Computed values

At the HISS level, Zr₄MnFe₃ (P4/mmm) shows a density of states within about 0.4 eV of the Fermi energy of 0.217 states/eV per atom.